Calculated properties

| compound | symmetry | functional | remark | bulk over shear modulus | longitudinal sound speed [km/s] | transverse sound speed [km/s] | mean sound speed [km/s] | Debye temperature [K] | minimum lattice thermal conductivity [W/(m K)] |
|---|---|---|---|---|---|---|---|---|---|
| cubic Al12 Ti1 | #204 | DFT-r2SCAN | metallic, and in good metals electrons carry most of the heat | 3.16 | 6.52 | 3.08 | 3.46 | 402 | 1.1 |
| hexagonal Al1 Ni3 Sc2 | #194 | DFT-r2SCAN | metallic, and in good metals electrons carry most of the heat | 2.12 | 6.27 | 3.37 | 3.77 | 462 | 1.2 |
| monoclinic manganese selenite | #14 | r2SCAN+U | - | 2.55 | 3.73 | 1.89 | 2.12 | 256 | 0.69 |
| tetragonal Mg1 Pd5 Zr4 | #123 | DFT-r2SCAN | metallic, and in good metals electrons carry most of the heat | 7.39 | 4.17 | 1.41 | 1.60 | 182 | 0.56 |